Q: What does DFT-PBEsol give for ordered NiSb0.25As0.75 (#164)?
A: The net magnetic moment μ is 0.00 μ_B/atom.

Q: What does DFT-r2SCAN give for cesium hexafluoroniobate (#148)?
A: The mean Cs on-site force constant is 29 N/m, the mean Nb on-site force constant is 698 N/m and the mean F on-site force constant is 142 N/m.

Q: What does r²SCAN+rVV10 give for ordered CdTe0.8Se0.2 (#156)?
A: The me* is 0.14 m_e.

Q: What does DFT-r2SCAN give for SnMoO4 (I41md)?
A: The mean atoms-in-molecules (AIM) charge on Sn is 2.60 e, the mean atoms-in-molecules (AIM) charge on Mo is 2.35 e and the mean atoms-in-molecules (AIM) charge on O is -1.24 e.

Task: estimate the PET-OMat-S (machine-learned potential) result for TaPd6In (P4/mmm).
Answer: C44 85.37 GPa, Poisson's ratio (Hill) 0.306, isotropic aggregate VP 4.677 km/s, isotropic aggregate VS 2.470 km/s and Debye temperature from elastic constants 326.5 K

Q: What does mBEEF give for Sr2MgS3 (#164)?
A: The calculated E_gap is 3.32 eV.

Q: What does HSE06 with spin–orbit coupling give for the Cd0.4375Mg0.5625S/In0.1875Al0.6875Ga0.125P heterojunction on Ge(110)?
A: The hole barrier from Cd0.4375Mg0.5625S into In0.1875Al0.6875Ga0.125P is -1.357 eV, the calculated band gap Eg of Cd0.4375Mg0.5625S is 3.257 eV and the calculated band gap Eg of In0.1875Al0.6875Ga0.125P is 2.116 eV.

Q: What does DFT-r2SCAN give for Pd6Pt2Cu (#12)?
A: The electric field gradient Vzz at Cu is -0.74 ×10²¹ V/m², the quadrupole asymmetry parameter for copper is 0.68, the abs(CQ) for Cu is 3.93 MHz and the highest nuclear quadrupole resonance frequency of copper is 2.11 MHz.

Task: estimate the rVV10 result for a two-dimensional crystal of ordered W0.5Mo0.5S1.5Se0.5 (#12) (2L).
Answer: me* 0.53 m_e

Q: What does DFT-r2SCAN give for Sm2Mn3Cu9P7 (#174)?
A: The real part of the dielectric constant at a wavelength of 633 nm is 9.9 and the ε2 at 633 nm is 21.

Task: estimate the DFT-r2SCAN result for Sr4Al6MoO16 (#119).
Answer: B0 94 GPa

Q: What does MACE-MPA-0 (machine-learned potential) give for BaCdIn3 (#119)?
A: The C44 is 12.57 GPa, the Poisson's ratio (Hill) is 0.322, the isotropic aggregate VP is 2.777 km/s, the isotropic aggregate VS is 1.423 km/s and the Debye temperature from elastic constants is 152.2 K.

Task: estimate the r²SCAN+rVV10 result for 1T-SnSe2 (P-3m1) (at 300 K).
Answer: median heat-carrier speed in the most thermally conductive direction 2.0 km/s and median phonon lifetime (heat-carrying modes, κ_max direction) 10 ps

Q: What does r²SCAN+rVV10 with HSE06 band edges give for an In vacancy in MgInAlTe4 (#82) (remark: further charges may be stable)?
A: The unpaired electron count at charge +1 is 0.00, the unpaired electron count at charge 0 is 1, the unpaired electron count at charge -2 is 1 and the unpaired electron count at charge -3 is 0.00.

Q: What does DFT-r2SCAN give for Na2Y2HfS6 (#12)?
A: The me* is 0.69 m_e.

Task: estimate the DFT-r2SCAN result for strontium orthosilicate (#11).
Answer: me* 0.45 m_e

Q: What does r²SCAN+rVV10 and r²SCAN give for Ba2MgBiAs (#36)?
A: The average electronic dielectric constant is 9.25.

Task: estimate the r²SCAN with spin–orbit coupling result for p-type conduction in ordered Mg0.5Zn0.5O (#26).
Answer: peak thermoelectric power factor per relaxation time at room temperature 16 ×10¹⁰ W/(m K² s), peak thermoelectric power factor per relaxation time at 600 K 36 ×10¹⁰ W/(m K² s) and peak thermoelectric power factor per relaxation time at 900 K 48 ×10¹⁰ W/(m K² s)

Q: What does HSE06+BSE give for sodium metaborate (#122)?
A: The EB of the lowest-lying direct exciton is 1.064 eV, the energy of the lowest optically active exciton is 7.313 eV and the real part of the complex refractive index at 589 nm with excitonic effects is 1.695.
When NaBO2 (R-3c) is measured, the refractive index is 1.461 (at 589 nm, least principal value).

Task: estimate the r²SCAN+rVV10 result for CaPb3I8 (R-3m).
Answer: ΔE_hull 1 meV/atom, crystal binding energy relative to isolated atoms 2.94 eV per atom, D_calc 5.54 g/cc and energy of formation including the spin-orbit interaction -0.940 eV per atom

Task: estimate the r²SCAN+rVV10 result for FeNbTe2 (#53).
Answer: Fermi-level density of states g(EF) in the presence of SOC 0.39 per eV per atom

Q: What does DFT-r2SCAN give for LaSc3(BO3)4 (C2/c) (at 600 K)?
A: The cutoff frequency for 50% of the phonon heat transport in 100 nm grains is 112 cm^-1 and the cutoff frequency for 90% of the phonon heat transport in 100 nm grains is 412 cm^-1.

Q: What does DFT-r2SCAN give for Mg3Hf2Ni2 (#65)?
A: The elastic stiffness C44 is 27.9 GPa, the elastic stiffness C55 is 66.1 GPa and the elastic stiffness C66 is 75.6 GPa.

Q: What does r²SCAN with spin–orbit coupling give for holes in SrAg2GeSeS3 (P1) (remark: The undoped crystal's own electrons and holes change the coefficient by 10 μV/K or more up to 10¹⁸ per cm³ at 900 K, and the second set's often at heavier doping and lower temperature too. Those values hang on the gap, and on giving electrons and holes the same relaxation time. r2SCAN usually makes a gap too narrow. HSE06 gives these bands a gap of 1.25 eV)?
A: The peak thermoelectric power factor per relaxation time at room temperature is 3.0 ×10¹⁰ W/(m K² s), the peak thermoelectric power factor per relaxation time at 600 K is 8.2 ×10¹⁰ W/(m K² s) and the peak thermoelectric power factor per relaxation time at 900 K is 15 ×10¹⁰ W/(m K² s).